Calculated properties

1. Cs2Se3 (#36): r2SCAN+rVV10 unit-cell volume 743.0 Å³, number of atoms in the cell 20
2. WMo2Si6 (C222): PET-OMAD-S (machine-learned potential) unit cell volume (Z = 2) 238.5 Å³
3. aluminium vanadate (#13): PET-MAD-S 1.6 (machine-learned potential) unit cell volume (Z = 2) 109.4 Å³
4. TiIrRhPb (#119): r2SCAN meta-GGA unit cell volume 130.1 Å³, number of formula units Z 2
5. Mn4FeAl8 (#71): r2SCAN meta-GGA cell volume 357.5 Å³, number of atoms in the cell 26
6. La2NiTiO6 (R-3): GGA-PBEsol (remark: not the ground state) volume of the conventional unit cell (hexagonal axes) 352.5 Å³, number of formula units Z 3
7. W4BeB4 (#63): GGA-PBEsol cell volume V (36 atoms) 356.0 Å³, volume per atom 9.890 Å³
8. AuZn (Fd-3m): PET-OMat-S (machine-learned potential) unit cell volume (16 atoms) 264.4 Å³, volume per atom 16.53 Å³
9. CsLaBeSe3 (#63): r2SCAN+rVV10 unit cell volume 752.4 Å³, number of formula units Z 4
10. La2Te3 (Fddd): PET-OMat-S+D3(BJ) (machine-learned potential) unit cell volume 3161 Å³, number of atoms in the cell 80
11. ZrMoPtSe6 (R3): rev-vdW-DF2 cell volume (hexagonal axes, 27 atoms) 612.4 Å³
12. zincblende boron phosphide (#216): SCAN volume of the unit cell 92.94 Å³, number of formula units Z 4, volume per atom 11.62 Å³
13. Pd2Al2GeSi (#62): r2SCAN meta-GGA conventional cell volume 399.4 Å³, number of formula units Z 4
14. Nb2SC (#44): SevenNet-0 (machine-learned potential) unit cell volume 113.4 Å³, number of formula units Z 2
15. CsTlPb2F6 (#146): GGA-PBEsol volume of the unit cell (hexagonal axes) 621.7 Å³, number of atoms in the cell 30, volume per atom 20.72 Å³
16. Sc4ZrN5 (#71): r2SCAN meta-GGA cell volume (20 atoms) 229.8 Å³, volume per atom 11.49 Å³